First-principles data

| Crystal | Symmetry | Case | Method | Remark | Result |
|---|---|---|---|---|---|
| Rb2PdS2 | Immm | +1% uniaxial strain along [100] | PBE0+SOC | - | calculated band gap 3.0 eV |
| BaPtZn | Pnma | - | r2SCAN | - | unscreened plasma energy of free electrons 3.27 eV; least unscreened plasma energy over polarisations 2.82 eV; lowest plasmon 9.61 eV; plasmonic quality −ε1/ε2 at 633 nm 0.39; sunlight absorbed by an opaque piece 46 %; daylight through a 10 nm film 39 % |
| SrTiO3(100) (Pm-3m) covered by BN(100) (F-43m) | - | - | r2SCAN+rVV10 | - | work of separation 3.03 J/m²; shortest distance across 1.37 Å; interface dipole 0.0453 eV |
| Tb3NS3 | Pnma | at 600 K | r2SCAN | - | median speed (heat carriers along the worst direction) 1.7 km/s; median lifetime (heat carriers along the worst direction) 10 ps |
| CaBi2HfO6 | R3 | F incorporated on the O sublattice (FO), site 9b at 0.03 0.75 0.61, in the growth that favours it most | r2SCAN with HSE06 band edges | further charges may be stable | formation energy with Fermi level in mid gap 0.29 eV |
| Ca2NbIr3 | P63/mmc | - | r2SCAN | - | formation energy -0.6 eV/atom |
| CuIrSnSe4 | Imma | - | r2SCAN | - | formation energy -0.4 eV/atom |
| As2Se3 | P-3m1 | - | r2SCAN+rVV10 | - | distance to the next valence band 0.27 eV |
| Fe2PdS4 | P2_1/c | - | r2SCAN+rVV10 | - | formation energy -0.4 eV/atom |
| 2H-AgFeO2 | P63/mmc | - | Meep, on r2SCAN+U with the gap of HSE06 | - | wire-grid extinction ratio at 248 nm 46.7 dB; wire-grid transmittance at 248 nm 38 % |
| NaCo2F5 | Cmcm | - | r2SCAN+U | - | bulk over shear modulus 3.20; longitudinal sound speed 5.26 km/s; transverse sound speed 2.47 km/s; mean sound speed 2.78 km/s; Debye temperature 354 K; minimum lattice thermal conductivity 1.0 W/(m K) |
| hexagonal SrNiO3 | - | - | G0W0+BSE | - | energy of the lowest bright exciton 3.453 eV; onset of strong absorption (10 per μm) 3.251 eV |
| Ta2TiMoSi4 | Pmm2 | +1% uniaxial strain along [010], other dimensions held | LDA | - | density of states within about 0.2 eV of the Fermi level 0.432 states/eV per atom; energy relative to the unstrained cell 1.769 meV/atom; uniaxial stress, positive in tension 3.626 GPa |
| Ca4P2S | Cmmm | - | r2SCAN | - | magnetic moment 0.0 μB/atom |
| LuSnSbO6 | P312 | - | HSE06 | - | calculated band gap 4.7 eV |
| NiCoF4 | Cmmm | - | r2SCAN+U | - | isochoric specific heat at 298 K 0.652 J/(g K) |
| Ca2Pd3AuSb4 | P-4m2 | - | r2SCAN | - | nearest neighbours (Pd–Sb) 2.59 Å; nearest neighbours (Au–Sb) 2.74 Å; nearest neighbours (Ca–Sb) 3.41 Å |
| Bi2AlS4I | C2/m | - | r2SCAN+rVV10 | - | energy above hull 38 meV/atom; cohesive energy 3.51 eV/atom; density 5.69 g/cm³; formation energy with spin-orbit coupling -0.610 eV/atom |
| Ca8Si11 | Imm2 | - | r2SCAN | - | interband ε2 (3 eV) 13; interband ε2 (5 eV) 8.1 |
| La5Al2Se2 | Cmce | - | r2SCAN+rVV10 | - | electrons per atom (filled shells, La 5d) 2.2; band centre from the Fermi level (filled shells, La 5d) -1.87 eV; electrons per atom (filled shells, La 4f) 0.1; band centre from the Fermi level (filled shells, La 4f) -1.63 eV; electrons per atom (filled shells, Al 3p) 2.2; band centre from the Fermi level (filled shells, Al 3p) -1.31 eV |
| KNdPdO3 | C2/m | - | GW (G0W0@r2SCAN) | 4f levels left out | calculated least direct gap 2.76 eV; quasiparticle weight at valence top 0.73; quasiparticle weight at conduction bottom 0.75 |
| Rb4NaPu3O8 | R-3m | - | r2SCAN | - | calculated band gap with spin-orbit coupling 0.00 eV |
| HfP2S6 | Fdd2 | S vacancy, site 16b at 0.01 0.22 0.99 | DD-RSH-CAM | From another starting structure this defect rearranged the whole cell, so a lower form exists, its energies are upper limits, and its levels may be wrong | transition level above valence band (+1/0) 0.47 eV; transition level below conduction band (+1/0) 3.54 eV |
| NaLi2LaBi2 | C2/m | neutral Bi vacancy (VBi), 24-atom cell | DD-PBE0 | - | calculated widest gap near the Fermi level 0.428 eV; calculated gap between filled and empty levels 0.000 eV |